crystal	space group	functional	average electron velocity over the first 50 nm at 100 kV/cm [10⁷ cm/s]	v_drift (electrons, F = 100 kV/cm) [10⁷ cm/s]
ordered Mg₀.₂₅Cd₀.₂₅Zn₀.₅Se	I4̄2m, tetragonal	ensemble Monte Carlo (on r²SCAN's valleys corrected by HSE06)	2.93	1.09
HgZn2Se3	Cc	ensemble Monte Carlo (on r²SCAN's valleys corrected by HSE06)	4.13	0.72